Computed values

## Au2U in P6/mmm, no. 191
HISS results
remark: not the ground state; doubtful: it relaxed to a cell whose proportions differ from the given one's by over 8%
cell volume: 63.72 Å³
number of formula units Z: 1
volume per atom: 21.24 Å³

## SnAg2Te3 in Cmc2_1, no. 36
hybrid DFT (HSE06) results
cell volume: 812.7 Å³
number of formula units Z: 4

## PbSnSi in P-3m1, no. 164
r2SCAN+SOC results
cell volume (Z = 2): 189.4 Å³

## Ba4AsTe3 in Pm-3m, no. 221
DFT (r2SCAN) results
cell volume (Z = 1): 340.4 Å³
volume per atom: 42.56 Å³

## GaIn4AsP4 in Imm2, no. 44
DFT (PBEsol) results
cell volume: 495.9 Å³
number of atoms in the cell: 20

## SrLiP in P-6m2, no. 187
DFT (r2SCAN) results
cell volume (Z = 1): 67.53 Å³

## NbScSr2O6 in P4/mbm, no. 127
hybrid DFT (HSE06) results
cell volume (Z = 2): 263.3 Å³

## AlNi6Nb in P6_3/mmc, no. 194
DFT (r2SCAN) results
cell volume: 184.3 Å³
number of formula units Z: 2
volume per atom: 11.52 Å³

## zinc-blende gallium arsenide in F-43m, no. 216
DFT (PBEsol) results
cell volume: 181.4 Å³
number of atoms in the cell: 8

## CsMnReCl7 in P3m1
r2SCAN+U results
cell volume: 281.4 Å³
number of atoms in the cell: 10

## C10H8Br2Cl2Bi2Pt in P-1
rVV10 results
cell volume: 366.0 Å³
number of atoms in the cell: 25
volume per atom: 14.64 Å³

## CdPoF6 in R-3
DFT (r2SCAN) results
cell volume (hexagonal axes): 406.3 Å³
number of formula units Z: 3

## MnFe2PdAs8 in P2/m
DFT (PBE) results
cell volume: 195.6 Å³
number of formula units Z: 1

## ZnLi2SiTe4 in I-42m, no. 121
DFT (r2SCAN) results
cell volume (16 atoms): 463.2 Å³

## α-stannous fluoride in C2/c, no. 15
DFT (r2SCAN) results
cell volume: 844.3 Å³
number of formula units Z: 16
volume per atom: 17.59 Å³

## orthorhombic perovskite lanthanum gallate
DFT (r2SCAN) results
cell volume: 236.4 Å³
number of formula units Z: 4

## gamma-titanium aluminide in P4/mmm, no. 123
DFT (r2SCAN) results
cell volume: 32.18 Å³
number of atoms in the cell: 2
volume per atom: 16.09 Å³

## zirconium nitride (ZrN) in P6_3/mmc, no. 194
DFT (r2SCAN) results
cell volume (4 atoms): 48.27 Å³
volume per atom: 12.07 Å³

## K3CsCl4 in Pm-3m, no. 221
DFT (PBE) results
cell volume: 286.5 Å³
number of formula units Z: 1

## PuCaRbBr6 in P-31c, no. 163
r2SCAN+rVV10 results
cell volume: 686.0 Å³
number of atoms in the cell: 18

## Ni2F5 in P-1, no. 2
r2SCAN+U results
cell volume: 156.5 Å³
number of formula units Z: 2
volume per atom: 11.18 Å³

## Sr2CrTaO6 in I4/m
DFT (PBEsol) results
remark: not the ground state
cell volume: 240.7 Å³
number of formula units Z: 2

## CsCl-type RuTi
DFT (PBEsol) results
cell volume (Z = 1): 28.22 Å³
volume per atom: 14.11 Å³

## In2Ag2SSe3 in C2, no. 5
PET-OMAD-S (machine-learned potential) results
cell volume: 421.6 Å³
number of formula units Z: 2

## AsSeI in R-3m, no. 166
optB86b-vdW results
cell volume (hexagonal axes): 521.1 Å³
number of formula units Z: 6

## Re2CuO6 in Immm, no. 71
DFT (r2SCAN) results
cell volume (Z = 4): 401.8 Å³
volume per atom: 11.16 Å³

## VHfS4 in P2/m, no. 10
PBE+D3(BJ) results
cell volume: 112.6 Å³
number of atoms in the cell: 6

## PbMgBa in Pnma, no. 62
PET-OMAD-S (machine-learned potential) results
cell volume: 388.6 Å³
number of formula units Z: 4

## MgZnSn2As4 in C2
DFT (PBEsol) results
cell volume (16 atoms): 420.7 Å³

## MoK2F6 in P-3m1, no. 164
r2SCAN+U results
cell volume: 135.6 Å³
number of formula units Z: 1

## MoTaCSe2 in P3m1, no. 156
r2SCAN+D3(BJ) results
cell volume (5 atoms): 83.31 Å³

## CrNiCl6 in P-31m, no. 162
r2SCAN+U+rVV10 results
cell volume (Z = 1): 178.2 Å³
volume per atom: 22.27 Å³